With HSE06, we obtain for Ga2GeSe (P-3m1) a unit cell volume (Z = 2) of 200.1 Å³.
Calculations on BaScCuSe3 (P21/m) with HSE06 yield a unit cell volume of 301.1 Å³, a number of formula units Z of 2 and a volume per atom of 25.09 Å³.